Computed values

Q: What does r2SCAN give for Y2CoAl3 (Cm, #8)?
A: The volume of the unit cell (Z = 2) is 237.2 Å³.

Q: What does HSE06 give for YNiC2 (Amm2, #38)?
A: The volume of the unit cell (Z = 2) is 96.02 Å³ and the volume per atom is 12.00 Å³.

Q: What does LDA give for Ti2Nb4C3 (P-3m1, #164)?
A: The volume of the unit cell (9 atoms) is 117.9 Å³.

Task: estimate the r2SCAN result for Mn2NiRhN (P4/mmm, #123).
Answer: volume of the unit cell (5 atoms) 57.70 Å³ and volume per atom 11.54 Å³

Task: estimate the PBE+U result for Sr3HfCr2O9 (C2/m, #12).
Answer: volume of the unit cell (60 atoms) 745.2 Å³

Q: What does PBE+U give for BaScV2O6 (P-1, #2)?
A: The volume of the unit cell is 246.2 Å³ and the number of atoms in the cell is 20.

Q: What does r2SCAN give for cubic perovskite YAlO3 (Pm-3m, #221)?
A: The volume of the unit cell (Z = 1) is 49.87 Å³.

Task: estimate the r2SCAN result for TiFe7 (Im-3m, #229).
Answer: volume of the unit cell (16 atoms) 192.2 Å³

Q: What does r²SCAN+U give for Zn2MnTeO6 (C2/c, #15)?
A: The volume of the unit cell (40 atoms) is 474.0 Å³.

Q: What does rSCAN give for SrCuSn3 (I4mm)?
A: The volume of the unit cell is 259.8 Å³ and the number of atoms in the cell is 10.

Q: What does r²SCANh give for K12PdTi11S30 (P1, #1)?
A: The volume of the unit cell (Z = 1) is 1310 Å³.

Q: What does HSE06 give for Mg3BeCd2Se6 (P1)?
A: The volume of the unit cell is 303.2 Å³ and the number of atoms in the cell is 12.